{"formula": "Sr5InS6", "sg": "C2/m", "xc": "r2SCAN+rVV10", "formation energy [eV per atom]": -2.1}
{"formula": "Ru3Ir3Co", "sg": "R3m", "xc": "DFT-r2SCAN", "formation energy [eV per atom]": 0.0}
{"formula": "CaMg2NpO6", "sg": "R3", "xc": "DFT-r2SCAN", "formation energy [eV per atom]": -3.1}
{"formula": "Mg3Pd2Sn2", "sg": "C2/m", "xc": "DFT-r2SCAN", "formation energy [eV per atom]": -0.5}
{"formula": "In2GaAl3As4Sb2", "sg": "Cm", "xc": "DFT-r2SCAN", "formation energy [eV per atom]": -0.4}
{"formula": "Zr2Ni4ZnAl", "sg": "P-3m1", "xc": "SevenNet-l3i5 (machine-learned potential)", "formation energy [eV per atom]": -0.5}
{"formula": "BaPtV2O8", "sg": "C2/m", "xc": "DFT-r2SCAN", "formation energy [eV per atom]": -2.3}
{"formula": "KBa4Hf5N10", "sg": "P4/n", "xc": "DFT-r2SCAN", "formation energy [eV per atom]": -1.4}
{"formula": "WGe2", "sg": "P6_222", "xc": "BEEF-vdW", "formation energy [eV per atom]": 0.2}
{"formula": "Ni6PtPd", "sg": "Cm", "xc": "MACE-MPA-0 (machine-learned potential)", "formation energy [eV per atom]": 0.0}
{"formula": "Sr4GaNbO8", "sg": "P2_1/c", "xc": "DFT-r2SCAN", "formation energy [eV per atom]": -3.0}
{"formula": "tetragonal Cr5Si3", "experiment": "formation enthalpy = -211.3 kJ/mol, or -0.2737 eV/atom (tetragonal, 298 K)", "xc": "DFT-PBE", "formation energy [eV per atom]": -0.3}
{"formula": "Rb3Zr2Cl9", "sg": "P63/mmc", "xc": "HSEsol", "formation energy [eV per atom]": -2.1}
{"formula": "ZnSnGe4As2", "sg": "P-4m2", "xc": "r2SCAN+rVV10", "formation energy [eV per atom]": -0.1}
{"formula": "Sr5Cd", "sg": "P4/mmm", "xc": "DFT-PBEsol", "formation energy [eV per atom]": -0.1}
{"formula": "Ti8CN2", "sg": "C2/m", "xc": "DFT-r2SCAN", "formation energy [eV per atom]": -0.9}
{"formula": "CoNi3", "sg": "I4/mmm", "xc": "DFT-r2SCAN", "formation energy [eV per atom]": 0.0}
{"formula": "YCuO3", "sg": "C2", "xc": "r2SCAN+U", "formation energy [eV per atom]": -2.2}
{"formula": "Ga7N3Sb2As2", "sg": "P1", "xc": "MS2", "remark": "doubtful: it includes the strain energy of another functional's geometry", "formation energy [eV per atom]": -0.1}
{"formula": "Li2CuTaS4", "sg": "Pmn2_1", "xc": "DFT-r2SCAN", "formation energy [eV per atom]": -1.1}
{"formula": "Bi2Sb2STe5", "sg": "R3m", "xc": "r2SCAN+SOC", "remark": "doubtful: it includes the strain energy of another functional's geometry", "formation energy [eV per atom]": -0.1}
{"formula": "Fr2PdPo2", "sg": "Immm", "xc": "r2SCAN+rVV10", "formation energy [eV per atom]": -0.8}
{"formula": "Ge7S2SeTe4", "sg": "R3m", "xc": "DFT-PBEsol", "formation energy [eV per atom]": -0.1}
{"formula": "Zn3Ga2Cr12Se24", "sg": "I-4m2", "xc": "DFT-r2SCAN", "formation energy [eV per atom]": -0.8}